First-principles data

Crystal & Space group & Theory & Result \\
\hline
Sc$_2$Ni$_3$Rh$_3$ & Pmmm, orthorhombic & DFT (r2SCAN) & hull distance 55 meV per atom; cohesive energy (E$_{coh}$) 5.30 eV atom⁻¹; density of states at the Fermi energy 0.78 per eV per atom; γ$_{bare}$ 14.72 mJ/(mol K²); D$_{calc}$ 8.68 g/cm³ \\
ScMgIr$_2$ & P4/mmm, tetragonal & DFT (r2SCAN) & hull distance 11 meV per atom; cohesive energy (E$_{coh}$) 5.76 eV atom⁻¹; density of states at the Fermi energy 0.32 per eV per atom; γ$_{bare}$ 3.04 mJ/(mol K²); D$_{calc}$ 12.06 g/cm³; heat of formation with spin-orbit effects included -0.737 eV atom⁻¹ \\